{"formula": "GeSiAsP", "sg": "P3m1", "case": "at 300 kelvin", "xc": "r²SCAN+rVV10", "κ_lat [W m-1 K-1]": 43, "isotope-pure lattice thermal conductivity (LTC) [W m-1 K-1]": 46, "lattice thermal conductivity of a polycrystal with 100 nm grains [W m-1 K-1]": 16, "thermal diffusivity α (lattice only) [mm²/s]": 27, "CV/V [MJ/(m³ K)]": 1.61, "heat-capacity-weighted phonon–phonon linewidth in per cent of frequency": 0.38}